First-principles data

[PET-OMAD-S+D3(BJ) (machine-learned potential)] Ta2O5 in Pmm2: cell volume V (14 atoms) = 171.2 Å³
[r²SCAN+rVV10] RaPbCl6 in R-3: cell volume V (hexagonal axes) = 650.9 Å³, number of formula units Z = 3
[GGA-PBEsol] Lu2AgP2O in C2/m: cell volume V = 409.5 Å³, number of atoms in the cell = 24
[SevenNet-l3i5 (machine-learned potential)] NaTi2O3 in P-3m1: cell volume V = 62.41 Å³, number of atoms in the cell = 6